{"compound": "ThPdSn", "space_group": "F-43m", "method": "r2SCAN", "ρ_calc [g/cm3]": 9.75, "formation energy ΔEcp relative to the most competing phases [meV atom⁻¹]": -116, "cohesive energy [eV atom⁻¹]": 5.39}
{"compound": "PaAu2Pb", "space_group": "Fm-3m", "method": "PBE", "net spin moment [μB per atom]": 0.00}